Formula & Space group & System & Theory & Electronic heat capacity coefficient γ [mJ/(mol K²)] \\
\hline
Ta$_{7}$Cr$_{6}$ & No. 166 & - & PBEsol+DMFT & 34.37 \\
CoNi$_{5}$ & No. 189 & - & PBEsol+DMFT & 142.56 \\
Co$_{5}$PdAl$_{6}$ & No. 65 & +1.5% uniaxial strain along [010], other dimensions held & PBEsol+DMFT & 35.80 \\
Hf3Pd2Al3 & P-62m & - & PBEsol+DMFT & 11.112 \\